DFT results

With r2SCAN meta-GGA, we obtain for orthorhombic Al₂Mn₃B₂ (Cmmm) (remark: metallic, and in good metals electrons carry most of the heat) a bulk over shear modulus of 1.21, a longitudinal sound speed of 6.91 km/s, a transverse sound speed of 4.34 km/s, a mean sound speed of 4.78 km/s, a Debye temperature of 641 K and a minimum lattice thermal conductivity of 1.8 W/(m K).

Calculations on RhIrPt2 (R3m) with r2SCAN meta-GGA (remark: metallic, and in good metals electrons carry most of the heat) yield a bulk over shear modulus of 2.65, a longitudinal sound speed of 4.78 km/s, a transverse sound speed of 2.40 km/s, a mean sound speed of 2.69 km/s, a Debye temperature of 327 K and a minimum lattice thermal conductivity of 0.89 W/(m K).

Calculations on trigonal PtZnAsO₆ (P3̄1c) with r2SCAN meta-GGA (remark: metallic, and in good metals electrons carry most of the heat) yield a bulk over shear modulus of 2.45, a longitudinal sound speed of 5.74 km/s, a transverse sound speed of 2.95 km/s, a mean sound speed of 3.30 km/s, a Debye temperature of 449 K and a minimum lattice thermal conductivity of 1.4 W/(m K).

Calculations on Ti5MnCo4 (P4/mmm) with r2SCAN meta-GGA (remark: metallic, and in good metals electrons carry most of the heat) yield a bulk over shear modulus of 1.85, a longitudinal sound speed of 6.56 km/s, a transverse sound speed of 3.67 km/s, a mean sound speed of 4.09 km/s, a Debye temperature of 515 K and a minimum lattice thermal conductivity of 1.4 W/(m K).

With r²SCAN+rVV10, we obtain for BaSbF (P21/m) (remark: metallic, and in good metals electrons carry most of the heat) a bulk over shear modulus of 2.31, a longitudinal sound speed of 3.60 km/s, a transverse sound speed of 1.89 km/s, a mean sound speed of 2.11 km/s, a Debye temperature of 205 K and a minimum lattice thermal conductivity of 0.44 W/(m K).

With r²SCAN+rVV10, we obtain for C16H14Cl2Cu2N2O2 (P21/c) a bulk over shear modulus of 2.29, a longitudinal sound speed of 3.84 km/s, a transverse sound speed of 2.02 km/s, a mean sound speed of 2.25 km/s, a Debye temperature of 307 K and a minimum lattice thermal conductivity of 0.92 W/(m K).

Calculations on cubic Na₄Ga₃Ge₃O₁₂BH₄ (P4̄3n) with r2SCAN meta-GGA yield a bulk over shear modulus of 2.52, a longitudinal sound speed of 5.05 km/s, a transverse sound speed of 2.57 km/s, a mean sound speed of 2.88 km/s, a Debye temperature of 357 K and a minimum lattice thermal conductivity of 0.98 W/(m K).

Calculations on tetragonal CuRh₂Hf₃ (P4/mmm) with r2SCAN meta-GGA (remark: metallic, and in good metals electrons carry most of the heat) yield a bulk over shear modulus of 3.95, a longitudinal sound speed of 4.19 km/s, a transverse sound speed of 1.82 km/s, a mean sound speed of 2.06 km/s, a Debye temperature of 238 K and a minimum lattice thermal conductivity of 0.66 W/(m K).

With r2SCAN meta-GGA, we obtain for orthorhombic Zn₅Y₂Si (Cmcm) (remark: metallic, and in good metals electrons carry most of the heat) a bulk over shear modulus of 1.51, a longitudinal sound speed of 5.25 km/s, a transverse sound speed of 3.11 km/s, a mean sound speed of 3.45 km/s, a Debye temperature of 391 K and a minimum lattice thermal conductivity of 0.93 W/(m K).

With r²SCAN+U, we obtain for CuMnIrO6 (C2/c) a bulk over shear modulus of 2.10, a longitudinal sound speed of 5.66 km/s, a transverse sound speed of 3.06 km/s, a mean sound speed of 3.41 km/s, a Debye temperature of 469 K and a minimum lattice thermal conductivity of 1.4 W/(m K).

Calculations on trigonal AlInHf₄C₂ (P3̄m1) with r2SCAN meta-GGA (remark: metallic, and in good metals electrons carry most of the heat) yield a bulk over shear modulus of 1.32, a longitudinal sound speed of 5.16 km/s, a transverse sound speed of 3.17 km/s, a mean sound speed of 3.50 km/s, a Debye temperature of 404 K and a minimum lattice thermal conductivity of 0.96 W/(m K).

With r²SCAN+U+rVV10, we obtain for monoclinic CrI₂ (C2/m) a bulk over shear modulus of 1.73, a longitudinal sound speed of 2.48 km/s, a transverse sound speed of 1.41 km/s, a mean sound speed of 1.57 km/s, a Debye temperature of 145 K and a minimum lattice thermal conductivity of 0.28 W/(m K).

With r2SCAN meta-GGA, we obtain for monoclinic CsVO₅Se (P2₁) a bulk over shear modulus of 2.28, a longitudinal sound speed of 3.40 km/s, a transverse sound speed of 1.79 km/s, a mean sound speed of 2.00 km/s, a Debye temperature of 225 K and a minimum lattice thermal conductivity of 0.55 W/(m K).

Calculations on triclinic PdRh₂Sr₈ (P1̄) with r2SCAN meta-GGA (remark: metallic, and in good metals electrons carry most of the heat) yield a bulk over shear modulus of 1.95, a longitudinal sound speed of 2.86 km/s, a transverse sound speed of 1.58 km/s, a mean sound speed of 1.76 km/s, a Debye temperature of 152 K and a minimum lattice thermal conductivity of 0.28 W/(m K).

With r²SCAN+U, we obtain for monoclinic Ni₅Ca₆O₁₅ (P2₁) a bulk over shear modulus of 1.96, a longitudinal sound speed of 6.69 km/s, a transverse sound speed of 3.69 km/s, a mean sound speed of 4.11 km/s, a Debye temperature of 544 K and a minimum lattice thermal conductivity of 1.5 W/(m K).

With r2SCAN meta-GGA, we obtain for tetragonal Ga₃Ta₅ (I4/mcm) (remark: metallic, and in good metals electrons carry most of the heat) a bulk over shear modulus of 2.09, a longitudinal sound speed of 4.80 km/s, a transverse sound speed of 2.59 km/s, a mean sound speed of 2.89 km/s, a Debye temperature of 338 K and a minimum lattice thermal conductivity of 0.85 W/(m K).

With r2SCAN meta-GGA, we obtain for tetragonal In₄IrRh (P4/mmm) (remark: metallic, and in good metals electrons carry most of the heat) a bulk over shear modulus of 2.34, a longitudinal sound speed of 4.30 km/s, a transverse sound speed of 2.25 km/s, a mean sound speed of 2.51 km/s, a Debye temperature of 270 K and a minimum lattice thermal conductivity of 0.64 W/(m K).

Calculations on tetragonal GaNi₆Zr (P4/mmm) with r2SCAN meta-GGA (remark: metallic, and in good metals electrons carry most of the heat) yield a bulk over shear modulus of 2.33, a longitudinal sound speed of 5.87 km/s, a transverse sound speed of 3.07 km/s, a mean sound speed of 3.43 km/s, a Debye temperature of 447 K and a minimum lattice thermal conductivity of 1.3 W/(m K).

Calculations on Sr2CrTaO6 (Fm-3m) with r²SCAN+U yield a bulk over shear modulus of 1.58, a longitudinal sound speed of 7.03 km/s, a transverse sound speed of 4.12 km/s, a mean sound speed of 4.56 km/s, a Debye temperature of 589 K and a minimum lattice thermal conductivity of 1.6 W/(m K).

With r²SCAN+U, we obtain for rhombohedral CoZnBi₂O₆ (R3) a bulk over shear modulus of 2.34, a longitudinal sound speed of 4.63 km/s, a transverse sound speed of 2.42 km/s, a mean sound speed of 2.70 km/s, a Debye temperature of 353 K and a minimum lattice thermal conductivity of 1.0 W/(m K).

Calculations on monoclinic Zn₃AgCa₃ (C2/m) with r2SCAN meta-GGA (remark: metallic, and in good metals electrons carry most of the heat) yield a bulk over shear modulus of 2.62, a longitudinal sound speed of 3.90 km/s, a transverse sound speed of 1.96 km/s, a mean sound speed of 2.20 km/s, a Debye temperature of 226 K and a minimum lattice thermal conductivity of 0.52 W/(m K).

Calculations on ZrIrGa (P-62m) with r2SCAN meta-GGA (remark: metallic, and in good metals electrons carry most of the heat) yield a bulk over shear modulus of 2.87, a longitudinal sound speed of 4.79 km/s, a transverse sound speed of 2.34 km/s, a mean sound speed of 2.62 km/s, a Debye temperature of 303 K and a minimum lattice thermal conductivity of 0.79 W/(m K).

With r²SCAN+rVV10, we obtain for Ag2CdSiTeSe3 (Cm) a bulk over shear modulus of 3.57, a longitudinal sound speed of 3.43 km/s, a transverse sound speed of 1.55 km/s, a mean sound speed of 1.74 km/s, a Debye temperature of 174 K and a minimum lattice thermal conductivity of 0.41 W/(m K).

Calculations on monoclinic MgB₂O₄ (C2/c) with r2SCAN meta-GGA yield a bulk over shear modulus of 1.63, a longitudinal sound speed of 9.51 km/s, a transverse sound speed of 5.52 km/s, a mean sound speed of 6.13 km/s, a Debye temperature of 919 K and a minimum lattice thermal conductivity of 2.9 W/(m K).